DFT results

Compound	Symmetry	Method	Remark	Result
copper(I) phosphate	I-42m	r²SCAN with spin–orbit coupling	The undoped crystal's own electrons and holes change the coefficient by 10 μV/K or more up to 10²¹ per cm³ at 300 K, up to 10²¹ at 600 K and up to 10²¹ at 900 K, and the second set's often at heavier doping and lower temperature too. Those values, of which some even have their sign reversed, hang on the overlap, and on giving electrons and holes the same relaxation time. r2SCAN can close a real gap. HSE06 gives these bands a gap of 1.26 eV	S (undoped, 300 K) 0 μV/K; S (undoped, 600 K) -28 μV/K; S (undoped, 900 K) -49 μV/K
C15H14N3O2Pd	P-1	r²SCAN+rVV10	-	electron effective mass me* at 8° to [101] 5.8 m₀; electron effective mass me* at 21° to [1−10] 9.5 m₀
Y3Zn8	Immm	r²SCAN	-	Y 4d projected DOS at the Fermi level (states/eV per Y atom) 1.21; Zn 3d projected DOS at the Fermi level (states/eV per Zn atom) 0.011
In6GaAs6Sb	R3m	HSE06	-	calculated Eg 0.00 eV